Calculated properties

## AuGa2 [Fm-3m]
r2SCAN results
formation energy: -0.2 eV per atom

## K2(NH3)H2 [Cm]
optB86b-vdW results
formation energy: -0.3 eV per atom

## TiTa4O5 [C2/m]
PBE results
formation energy: -1.8 eV per atom

## wurtzite cadmium selenide
MACE-MPA-0 (machine-learned potential) results
formation energy: -0.6 eV per atom
lab value: formation enthalpy -0.7504 eV/atom (hexagonal, 298 K)